Computed values

Calculations on triclinic C₁₈H₂₄CuN₂O₁₂ in P-1 with r²SCAN+rVV10 yield a magnetisation μ0M of 0.023 T.